V2O3F3 (space group P1) by r2SCAN+U -> electron DOS effective mass 6.7 m0, NC (300 K) 4.3e+20 cm⁻³, CB1–CB2 separation within the CBM spin channel 0.19 eV, hole density-of-states effective mass 20 m0, valence-band effective DOS at 300 K 2.2e+21 cm⁻³, VB1–VB2 splitting in the spin channel of the VBM 0.01 eV
lithium borocarbide (space group P6_3/mmc), (0001) face by DFT (r2SCAN) -> surface formation energy 1.25 J/m²
K8SrTe6 (space group I-42m) by r2SCAN+rVV10 -> reflectance at a wavelength of 450 nm 14 %, reflectance at a wavelength of 550 nm 10 %, reflectance at a wavelength of 633 nm 10 %, reflectance at a wavelength of 650 nm 13 %
Hf3AuC2 (space group P6_3/mmc) by DFT (r2SCAN) -> Hf 5d partial density of states at the Fermi level per eV per Hf atom 0.76, Au 5d partial density of states at the Fermi level per eV per Au atom 0.14, C 2p partial density of states at the Fermi level per eV per C atom 0.16
ordered Hg0.5Zn0.5O (space group R-3m) by HSE06 with spin-orbit coupling where it matters, averaged at 300 K, over all directions -> HSE06 mean hole effective mass mh* 1.23 m0
Ba(O2)2 (space group P21/c) by hybrid DFT (HSE06) -> calculated energy gap 2.30 eV
KNbO3 (space group Amm2), +2.4% biaxial strain in the (001) plane by revTPSS -> calculated energy gap 2.11 eV
Y5Ge4 (space group C2/m) by MACE-MPA-0 (machine-learned potential) -> G_VRH 48.47 GPa, E_VRH 118.0 GPa, ω_max(Γ) of the simulation cell 186.7 1/cm, isotropic Poisson ratio (VRH) 0.217, polycrystalline longitudinal sound velocity 4.874 km s⁻¹, transverse wave speed cT in a polycrystalline solid 2.931 km s⁻¹